Computed values

crystal & symmetry & functional & formation enthalpy [eV/atom] \\
\hline
Hg$_{2}$(H$_{4}$TeO$_{6}$)(H$_{6}$TeO$_{6}$)·2H$_{2}$O & P$\bar{1}$, #2 & r2SCAN+rVV10 & -0.99 \\